{"compound": "BaPd4P4", "space_group": "I4/m, tetragonal", "method": "r2SCAN", "unit-cell volume [Å³]": 363.2, "number of formula units Z": 2}
{"compound": "Mg2SSe", "space_group": "I-42d", "method": "PBEsol", "unit-cell volume [Å³]": 388.6, "number of formula units Z": 4}
{"compound": "Ni3Ga", "space_group": "Pm-3m, cubic", "method": "PBEsol", "unit-cell volume (4 atoms) [Å³]": 43.95, "volume per atom [Å³]": 10.99}
{"compound": "YMgAl", "space_group": "P-62m, hexagonal", "method": "r2SCAN", "unit-cell volume [Å³]": 213.6, "number of formula units Z": 3}
{"compound": "BiSbSe2Br2", "space_group": "P2_1/m, monoclinic", "method": "PBE+D3", "unit-cell volume [Å³]": 367.0, "number of atoms in the cell": 12}
{"compound": "Ba2LuO3Br", "space_group": "P4/nmm", "method": "r2SCAN", "unit-cell volume [Å³]": 290.1, "number of formula units Z": 2, "volume per atom [Å³]": 20.72}
{"compound": "WMoTa2S8", "space_group": "P3m1, trigonal", "method": "rev-vdW-DF2", "unit-cell volume (12 atoms) [Å³]": 222.7}
{"compound": "Ba4SrSn11O16", "space_group": "Pm, monoclinic", "method": "r2SCANh", "unit-cell volume [Å³]": 626.9, "number of formula units Z": 1}
{"compound": "hexagonal La(OH)3", "space_group": "P63/m", "method": "r2SCAN", "unit-cell volume (Z = 2) [Å³]": 142.8}
{"compound": "ZrTiNbN3", "space_group": "I4mm", "method": "PET-OMat-S (machine-learned potential)", "unit-cell volume (Z = 2) [Å³]": 132.7, "volume per atom [Å³]": 11.06}
{"compound": "Mn3Ti3O8", "space_group": "Imm2, orthorhombic", "method": "r2SCAN+U", "unit-cell volume [Å³]": 326.5, "number of formula units Z": 2}
{"compound": "Ti3O4", "space_group": "I4/mmm, tetragonal", "method": "r2SCAN", "unit-cell volume (Z = 2) [Å³]": 138.7}
{"compound": "Bi3AsSe3", "space_group": "R3m", "method": "r2SCAN", "unit-cell volume (hexagonal axes, Z = 3) [Å³]": 623.9}
{"compound": "Sr5TeSe4", "space_group": "R-3m, rhombohedral", "method": "r2SCAN+rVV10", "unit-cell volume (hexagonal axes, 30 atoms) [Å³]": 949.8}
{"compound": "NiSbS", "space_group": "Pmn2_1, orthorhombic", "method": "r2SCAN", "unit-cell volume [Å³]": 108.5, "number of formula units Z": 2}
{"compound": "Mg2NiPd", "space_group": "P4/mmm, tetragonal", "method": "r2SCAN", "unit-cell volume (4 atoms) [Å³]": 59.00, "volume per atom [Å³]": 14.75}
{"compound": "Nb2NiSi2", "space_group": "C2/m, monoclinic", "method": "r2SCAN", "unit-cell volume [Å³]": 283.6, "number of formula units Z": 4}
{"compound": "Ac2S3", "space_group": "Pnma", "method": "r2SCAN", "unit-cell volume (20 atoms) [Å³]": 558.8}
{"compound": "FeCo7", "space_group": "Pmmm, orthorhombic", "method": "PBEsol", "unit-cell volume [Å³]": 83.92, "number of formula units Z": 1}
{"compound": "SrCu2O2", "space_group": "I41/amd", "method": "PBEsol", "unit-cell volume (Z = 4) [Å³]": 285.2, "volume per atom [Å³]": 14.26}
{"compound": "WP", "space_group": "Fm-3m", "method": "PBEsol", "unit-cell volume (8 atoms) [Å³]": 119.1}
{"compound": "Ra2PO2N2H", "space_group": "P2_12_12_1, orthorhombic", "method": "r2SCAN+D4", "unit-cell volume (Z = 4) [Å³]": 501.8}
{"compound": "ZnV2P4O14", "space_group": "P-1, triclinic", "method": "SevenNet-l3i5 (machine-learned potential)", "unit-cell volume [Å³]": 258.0, "number of formula units Z": 1}
{"compound": "RbCd4As3", "space_group": "R-3m, rhombohedral", "method": "r2SCAN", "unit-cell volume (hexagonal axes) [Å³]": 656.2, "number of formula units Z": 3, "volume per atom [Å³]": 27.34}
{"compound": "K2Bi2PaS6", "space_group": "C2/m", "method": "r2SCAN+rVV10", "unit-cell volume (22 atoms) [Å³]": 639.1}
{"compound": "CaY4", "space_group": "I4/m, tetragonal", "method": "r2SCAN", "unit-cell volume [Å³]": 350.6, "number of formula units Z": 2, "volume per atom [Å³]": 35.06}
{"compound": "TaS", "space_group": "P6_3/mmc, hexagonal", "method": "r2SCAN", "unit-cell volume (Z = 2) [Å³]": 61.16}
{"compound": "Ru3PtNi2", "space_group": "P3m1, trigonal", "method": "SevenNet-l3i5 (machine-learned potential)", "unit-cell volume (Z = 1) [Å³]": 81.34}
{"compound": "Y2Ag2SeSTe2", "space_group": "Cm, monoclinic", "method": "HSE06", "unit-cell volume [Å³]": 424.1, "number of formula units Z": 2}
{"compound": "Ba2CoReO6", "space_group": "Fm-3m", "method": "r2SCAN", "unit-cell volume [Å³]": 524.8, "number of formula units Z": 4, "volume per atom [Å³]": 13.12}
{"compound": "Cs2Se", "space_group": "Pnma", "method": "r2SCAN+rVV10", "unit-cell volume [Å³]": 513.0, "number of formula units Z": 4}
{"compound": "CaYIr4", "space_group": "F-43m", "method": "r2SCAN", "unit-cell volume (24 atoms) [Å³]": 427.3, "volume per atom [Å³]": 17.81}